Simulation summary

[DFT-r2SCAN] Na₃Sn₅ in I4/mmm, no. 139: volume of the unit cell = 413.9 Å³, number of atoms in the cell = 16
[DFT-r2SCAN] CaCo₄Sn₁₂ in Im3̄, no. 204: volume of the unit cell = 775.9 Å³, number of atoms in the cell = 34, volume per atom = 22.82 Å³
[DFT-r2SCAN] Ni₂SnAs in Pmmn, no. 59: volume of the unit cell (8 atoms) = 123.2 Å³
[DFT-r2SCAN] Zr₂Nb₆MoPb in P4/mmm, no. 123: volume of the unit cell (Z = 1) = 195.4 Å³
[PET-OMAD-S (machine-learned potential)] NaZn4As3 in R-3m: volume of the unit cell (hexagonal axes, Z = 3) = 476.6 Å³
[DFT-r2SCAN] potassium tetrafluorozincate (K₂ZnF₄) in I4/mmm, no. 139: volume of the unit cell = 213.6 Å³, number of formula units Z = 2, volume per atom = 15.26 Å³
[DFT-PBE] Cd₂SeS in R3m, no. 160: volume of the unit cell (hexagonal axes) = 334.0 Å³, number of formula units Z = 3
[DFT-r2SCAN] ErCu₆Al₆ in Immm, no. 71: volume of the unit cell (Z = 2) = 367.9 Å³
[DFT-PBEsol] CuAg₄Sn in C2/m, no. 12: volume of the unit cell (Z = 2) = 201.7 Å³, volume per atom = 16.80 Å³
[DFT-r2SCAN] LaMg₃N₃ in C2/m, no. 12: volume of the unit cell (56 atoms) = 786.8 Å³
[PBE+D3(BJ)] wurtzite zinc sulfide: volume of the unit cell (4 atoms) = 78.33 Å³
[DFT-r2SCAN] Pd6S in P21/c: volume of the unit cell (Z = 4) = 425.3 Å³
[DFT-PBE] RbInH₄ in I4̄m2, no. 119: volume of the unit cell = 238.3 Å³, number of atoms in the cell = 12, volume per atom = 19.86 Å³
[r2SCAN+rVV10] BaLu2Se4 in Pnma: volume of the unit cell (Z = 4) = 768.3 Å³, volume per atom = 27.44 Å³
[DFT-PBEsol] Y₃Sc₂Ga₂N₇ in I4/mmm, no. 139: volume of the unit cell = 345.0 Å³, number of atoms in the cell = 28, volume per atom = 12.32 Å³
[PET-OMat-S (machine-learned potential)] NaAg₄Cl₅ in I4/mmm, no. 139: volume of the unit cell (20 atoms) = 443.4 Å³
[revPBE+D3] B2 RhGa in Pm-3m: volume of the unit cell (Z = 1) = 26.66 Å³
[r2SCAN+rVV10] TaCo₂As₃ in Pmn2₁, no. 31: volume of the unit cell (48 atoms) = 697.9 Å³
[DFT-r2SCAN] Ca₂Co₅Ge₄ in Fmmm, no. 69: volume of the unit cell = 704.0 Å³, number of formula units Z = 4, volume per atom = 16.00 Å³
[r2SCAN+rVV10] Ba₃La₄Te₈ in C2/m, no. 12: volume of the unit cell (30 atoms) = 1192 Å³
[DFT-r2SCAN] Ag₂CdGeS₄ in I4̄2m, no. 121: volume of the unit cell = 368.2 Å³, number of formula units Z = 2
[DFT-r2SCAN] Ta₂NbC₂ in C2/c, no. 15: volume of the unit cell (20 atoms) = 259.2 Å³
[DFT-PBE] gallium phosphide (GaP): volume of the unit cell = 166.9 Å³, number of formula units Z = 4, volume per atom = 20.87 Å³
[DFT-r2SCAN] ordered PbCdSe₀.₅S₀.₅Te in Pm, no. 6: volume of the unit cell = 225.3 Å³, number of atoms in the cell = 8
[PET-MAD-S 1.6+D3(BJ) (machine-learned potential)] MgAl2S4 in P-42m: volume of the unit cell = 150.1 Å³, number of formula units Z = 1
[DFT-r2SCAN] Cs₅GdO₄ in P2₁/m, no. 11: volume of the unit cell (Z = 2) = 577.8 Å³, volume per atom = 28.89 Å³
[PET-OMat-S (machine-learned potential)] Sc₃SeS₂ in Immm, no. 71: volume of the unit cell = 224.8 Å³, number of atoms in the cell = 12
[DFT-PBE] Li3In in I4/mmm: volume of the unit cell (8 atoms) = 148.1 Å³
[MEAM (force field)] MnCo₃ in Pm3̄m, no. 221: volume of the unit cell (Z = 1) = 44.66 Å³
[DFT-r2SCAN] ErRh₃Si₂ in P6/mmm, no. 191: volume of the unit cell = 94.20 Å³, number of formula units Z = 1, volume per atom = 15.70 Å³
[DFT-r2SCAN] CaMgSi in P4/nmm: volume of the unit cell (Z = 2) = 139.3 Å³
[HSE06+D3] thorium oxyselenide (ThOSe) in P4/nmm, no. 129: volume of the unit cell = 110.0 Å³, number of atoms in the cell = 6